Computed values

ZrSiC$_2$ (space group R3m, No. 160), at 5 GPa
functional: DFT-r2SCAN
computed band gap E$_g$: 1.25 eV

zinc-blende CdS (space group F-43m), +1.2% uniaxial strain along [111]
functional: HSE06@PBE
computed band gap E$_g$: 1.99 eV
observed: unstrained CdS (sphalerite, F-43m): band gap = 2.4 eV